{"formula": "HfZrO4", "sg": "Pc", "case": "Sc on Hf's site next to Si on Hf's site, an ordered alloy", "xc": "r2SCAN meta-GGA", "pair binding energy for Sc_Hf[−] + Si_Hf[+] ⇌ (Sc_Hf-Si_Hf)[0] (positive means attraction) [eV]": 0.33, "pair binding energy for Sc_Hf[−] + Si_Hf[0] ⇌ (Sc_Hf-Si_Hf)[−] (positive means attraction) [eV]": 0.13}
{"formula": "bixbyite In₂O₃", "case": "aluminum atom occupying an indium lattice site neighboring a molybdenum atom occupying an indium lattice site", "xc": "HSE06 hybrid DFT", "pair binding energy for Al_In[0] + Mo_In[3+] ⇌ (Al_In-Mo_In)[3+] (positive means attraction) [eV]": 0.17, "pair binding energy for Al_In[0] + Mo_In[2+] ⇌ (Al_In-Mo_In)[2+] (positive means attraction) [eV]": 0.10, "pair binding energy for Al_In[0] + Mo_In[+] ⇌ (Al_In-Mo_In)[+] (positive means attraction) [eV]": -0.01}
{"formula": "HfSiO4", "sg": "I41/amd", "case": "F on O's site next to Y on Hf's site", "xc": "HSE06 hybrid DFT", "pair binding energy for p-type limit, E_F = E_v (positive means attraction) [eV]": 0.33, "pair binding energy for E_F = E_v + E_g/2 (positive means attraction) [eV]": 0.62, "pair binding energy for neutral defects (positive means attraction) [eV]": 6.53}
{"formula": "InGaZnO4", "sg": "P2/m", "case": "Al on Ga's site next to F on O's site, an ordered alloy", "xc": "HSE06 hybrid DFT", "pair binding energy for Al_Ga[0] + F_O[+] ⇌ (Al_Ga-F_O)[+] (positive means attraction) [eV]": 0.08}